DFT results

With DFT (r2SCAN), we obtain for CaMgPN₃ (Cm) (2 + 2 superlattice) a median energy of optical excitations of 8.843 eV.
Calculations on YbFCl (P4/nmm) (at 3 GPa) with hybrid DFT (HSE06) yield a median energy of optical excitations of 12.47 eV.
Calculations on Au₄Hf₂Se₅S (Pm) with DFT (r2SCAN) (remark: doubtful: so small a gap may close between the k-points) yield a median energy of optical excitations of 3.231 eV.
Calculations on Cu₂InAlSe₄ (Fmm2) with DFT (PBEsol) yield a median energy of optical excitations of 3.726 eV.
With mTASK, we obtain for PbMgSnSe₃ (C2) a median energy of optical excitations of 4.014 eV.